Simulation summary

Formula	Symmetry	Method	L*	CIELAB a*	CIELAB b* (+ yellow, − blue)	CIELAB chroma C*
Sc4Te3Se	Cmmm	r²SCAN	56	10	3	10
LiY4S5	I4/m	r²SCAN	73	13	77	78